Simulation summary

MgPd₆Cu (space group P4/mmm) by r²SCAN → permittivity at 633 nm (ε1) -11, permittivity at 633 nm (ε2) 18
YbAu2Si2 (space group I4/mmm) by r²SCAN → electrons per atom (filled shells, Yb 5d) 2.0, band centre from the Fermi level (filled shells, Yb 5d) -4.24 eV, electrons per atom (filled shells, Yb 4f) 13.7, band centre from the Fermi level (filled shells, Yb 4f) -0.36 eV, electrons per atom (filled shells, Au 5d) 9.6, band centre from the Fermi level (filled shells, Au 5d) -5.68 eV
ScZrPd (space group Cmcm) by r²SCAN → quadrupole coupling size (Zr) 35.2 MHz, highest NQR line (Zr) 10.3 MHz, field gradient Vzz (Pd) 3.71 ×10²¹ V/m², field gradient's asymmetry (Pd) 0.54, quadrupole coupling size (Pd) 59.1 MHz, highest NQR line (Pd) 16.9 MHz
CaLu2O4 (space group Pnma), interstitial H by r2SCAN with HSE06 band edges (remark: further charges may be stable) → transition level above valence band (+1/-1) 3.31 eV, transition level below conduction band (+1/-1) 2.04 eV
zirconium pyrophosphate (space group Pnnm), negative charge carriers (e⁻) by r2SCAN + spin-orbit coupling → Seebeck coefficient at 600 K (doping 1e+18 per cm³) -599 μV/K, Seebeck coefficient at 600 K (doping 1e+19 per cm³) -402 μV/K, Seebeck coefficient at 600 K (doping 1e+20 per cm³) -219 μV/K, Seebeck coefficient at 600 K (doping 1e+21 per cm³) -114 μV/K
Na3SiTe3 (space group P21/c) by r2SCAN+rVV10 shifted to the HSE06 gap → computed onset above band gap 0.12 eV, onset of direct absorption at 10 per μm 3.12 eV, direct absorption at 589 nm 0.00 per μm, efficiency of an ideal solar cell 0.5 μm thick by direct absorption 6.7 %
KNaTe (space group Pnma), K self-interstitial by HSE06 → transition level above valence band (+1/0) 2.84 eV, transition level below conduction band (+1/0) 0.06 eV
Ta₇Mo (space group Cmmm) by r²SCAN → unscreened plasma energy of free electrons 7.20 eV, least unscreened plasma energy over polarisations 6.54 eV, lowest plasmon 22.15 eV, plasmonic quality −ε1/ε2 at 633 nm 0.14, sunlight absorbed by an opaque piece 34 %, daylight through a 10 nm film 32 %